Simulation summary

Within DFT-HSE06, trigonal HoAl$_3$Cl$_{12}$ (holmium aluminum chloride) (space group P3$_1$12) (remark: 4f levels left out) is found to have a theoretical smallest direct band-gap energy E$_g$,dir of 5.76 eV.